First-principles data

LaC₉ [Amm2, no. 38]
functional: r²SCAN+rVV10
net magnetic moment per formula unit: 0.00 μB

BaRhSi [P4/nmm, no. 129]
functional: optB86b-vdW
net magnetic moment per formula unit: 0.00 μB

Li₂CrNbO₄ [P6₃/mmc, no. 194]
functional: r2SCAN meta-GGA
net magnetic moment per formula unit: 0.00 μB

Sc₃Co₂Zn [P4/mmm, no. 123]
functional: HISS
remark: other calculations of this phase find no net moment
net magnetic moment per formula unit: 0.70 μB

NaSbSe2 [C2/c]
functional: r²SCAN+rVV10
net magnetic moment per formula unit: 0.00 μB

Na₂Li₄Au₃In₃ [I4̄m2, no. 119]
functional: r2SCAN meta-GGA
net magnetic moment per formula unit: 0.00 μB

AgInZrF₈ [C2/c, no. 15]
functional: HSE06 hybrid DFT
net magnetic moment per formula unit: 0.00 μB

ZnGa2TiO6 [P63mc]
functional: r2SCAN meta-GGA
net magnetic moment per formula unit: 0.00 μB

LiGdCl2 [P63/mmc]
functional: r2SCAN meta-GGA
net magnetic moment per formula unit: 0.00 μB

InAlO [P2₁/m, no. 11]
functional: r2SCAN meta-GGA
net magnetic moment per formula unit: 0.00 μB

S₂O₃F₄ [P1, no. 1]
functional: r²SCAN+D4
net magnetic moment per formula unit: 0.00 μB

In2AlAsSe3 [Cm]
functional: r²SCAN+rVV10
net magnetic moment per formula unit: 0.00 μB

CaFe₃Co₂ [P6/mmm, no. 191]
functional: r2SCAN meta-GGA
net magnetic moment per formula unit: 11.5 μB

Tl₂IBr [Fm3̄m, no. 225]
functional: HSE06+D3
net magnetic moment per formula unit: 0.00 μB

PrPdSb [P6₃/mmc, no. 194]
functional: r2SCAN meta-GGA
remark: 4f moments left out
net magnetic moment per formula unit: 0.00 μB

BaFe₂PbO₆ [P4/mmm, no. 123]
functional: revPBE
net magnetic moment per formula unit: 7.13 μB

Cs2K4SbP [R-3m]
functional: r²SCAN+rVV10
net magnetic moment per formula unit: 0.00 μB

Ca₂Cu₂O₅ [C2/c, no. 15]
functional: r2SCAN meta-GGA
net magnetic moment per formula unit: 0.00 μB

Sc₈HfN₆ [R3̄, no. 148]
functional: r²SCAN+rVV10
net magnetic moment per formula unit: 0.00 μB

Mn2Pt3O8 [R-3m]
functional: r²SCAN+U
net magnetic moment per formula unit: 0.00 μB

ReCr₂O₆ [P4₂/mnm, no. 136]
functional: r²SCAN+rVV10
net magnetic moment per formula unit: 7.00 μB

Ti3WO8 [P2]
functional: vdW-DF-cx
remark: another spin order may be lower
net magnetic moment per formula unit: 1.38 μB

VPd₃ [I4/mmm, no. 139]
functional: GGA-PBEsol
remark: other calculations of this phase find no net moment
net magnetic moment per formula unit: 0.93 μB

Hg₂SiSe₄ [I4̄2m, no. 121]
functional: r²SCAN+rVV10
net magnetic moment per formula unit: 0.00 μB

LiNiAlBr₆ [R3, no. 146]
functional: r2SCAN meta-GGA
remark: the magnetic order is undecided
net magnetic moment per formula unit: 2.00 μB

CaFe₂Ge₂ [I4/mmm, no. 139]
functional: r2SCAN meta-GGA
net magnetic moment per formula unit: 0.00 μB

RbAg₂Sc₃Te₆ [C2/m, no. 12]
functional: r2SCAN meta-GGA
net magnetic moment per formula unit: 0.00 μB

Na₂Li₂BaTe₃ [P4mm, no. 99]
functional: r2SCAN meta-GGA
net magnetic moment per formula unit: 0.00 μB

Co₇Ge [P6̄m2, no. 187]
functional: r2SCAN meta-GGA
net magnetic moment per formula unit: 11.81 μB

CuPO₄ [I4̄, no. 82]
functional: r2SCAN meta-GGA
net magnetic moment per formula unit: 0.00 μB

Ga₁₆RhSn₆SbO₄₀ [P1, no. 1]
functional: r²SCANh
net magnetic moment per formula unit: 0.00 μB

MgTi2C [P63/mmc]
functional: r2SCAN meta-GGA
net magnetic moment per formula unit: 0.00 μB